We ran r2SCAN on ordered Hf0.5Zr0.5Fe2 (F-43m, no. 216) and found that its net magnetic moment is 1.21 μB per atom.

We ran r2SCAN on LiSc4Zn3 (I4/mmm, no. 139) and found that its bulk modulus is 70 GPa.